First-principles data

Calculations on In₂PAs (P4̄m2) with PET-OMAD-S (machine-learned potential) yield a unit cell volume of 107.1 Å³, a number of atoms in the cell of 4 and a volume per atom of 26.78 Å³.

Calculations on ZrRuSi (Pnma) with GAM yield a unit cell volume of 187.2 Å³ and a number of atoms in the cell of 12.

Calculations on CBiO₃ (R3̄m) with r²SCAN+D3(BJ)-ATM yield a unit cell volume (hexagonal axes) of 405.7 Å³ and a number of atoms in the cell of 30.

With rigid-ion Morse (force field), we obtain for Al2Zr2O7 (C2/m) (remark: doubtful: it relaxed to a cell whose proportions differ from the given one's by over 8%) a unit cell volume of 259.6 Å³ and a number of formula units Z of 2.

Calculations on MgZn3Se3Te (Amm2) with PET-OMat-S (machine-learned potential) yield a unit cell volume of 414.9 Å³ and a number of formula units Z of 2.

With SevenNet-l3i5 (machine-learned potential), we obtain for Ag₄SnSb (P4mm) a unit cell volume of 128.8 Å³ and a number of atoms in the cell of 6.

With r2SCAN meta-GGA, we obtain for C15 Pt₂La a unit cell volume of 478.5 Å³ and a number of atoms in the cell of 24.

Calculations on Ti₆NiTe (Pm3̄) with DFT (PBE) yield a unit cell volume of 131.1 Å³ and a number of formula units Z of 1.

With MACE-MPA-0 (machine-learned potential), we obtain for CuAl7 (Cmmm) a unit cell volume (Z = 2) of 252.7 Å³.

Calculations on TiNbC (R3m) with r2SCAN meta-GGA yield a unit cell volume (hexagonal axes) of 123.0 Å³, a number of formula units Z of 3 and a volume per atom of 13.67 Å³.

Calculations on WRe (Cmmm) with MACE-MPA-0 (machine-learned potential) yield a unit cell volume of 61.58 Å³, a number of formula units Z of 2 and a volume per atom of 15.39 Å³.

Calculations on SrBi₂O₆ (P3̄1m) with PBEsol+D3(BJ) yield a unit cell volume (9 atoms) of 144.1 Å³.

With DFT (PBE), we obtain for Cs2AgTaTe4 (Fddd) a unit cell volume of 2782 Å³ and a number of atoms in the cell of 64.

With r²SCAN+rVV10, we obtain for NbSBr₃ (C2) a unit cell volume of 592.8 Å³, a number of formula units Z of 4 and a volume per atom of 29.64 Å³.

With r2SCAN meta-GGA, we obtain for LiGaS2 (P-4m2) a unit cell volume of 78.72 Å³ and a number of formula units Z of 1.

Calculations on Ru₃Rh (Pmm2) with DFT-LDA yield a unit cell volume (4 atoms) of 52.59 Å³.

With rVV10, we obtain for carbon ditelluride (P4₂/mnm) a unit cell volume (6 atoms) of 210.4 Å³.

Calculations on LiPb₄MnTa₅S₁₁ (R3m) with r2SCAN meta-GGA yield a unit cell volume (hexagonal axes) of 1360 Å³ and a number of formula units Z of 3.

Calculations on ZnSbSe (Pmn2₁) with PET-OMat-S (machine-learned potential) (remark: doubtful: it relaxed to a cell whose proportions differ from the given one's by over 8%) yield a unit cell volume of 144.1 Å³, a number of formula units Z of 2 and a volume per atom of 24.01 Å³.

With r2SCAN meta-GGA, we obtain for ZnInGaTeS3 (P1) a unit cell volume of 174.9 Å³, a number of formula units Z of 1 and a volume per atom of 24.98 Å³.

With DFT (PBE), we obtain for TaNbSi (P3m1) a unit cell volume (Z = 1) of 53.20 Å³.

Calculations on Mg₂SiSe₄ (Fd3̄m) with r2SCAN meta-GGA yield a unit cell volume (56 atoms) of 1242 Å³.

With DFT (PBE), we obtain for Ga₂Al₃As₂SbP₂ (Cm) a unit cell volume of 472.4 Å³ and a number of formula units Z of 2.

With revTPSS, we obtain for Cs₃OI (Pm3̄m) a unit cell volume of 207.0 Å³, a number of formula units Z of 1 and a volume per atom of 41.40 Å³.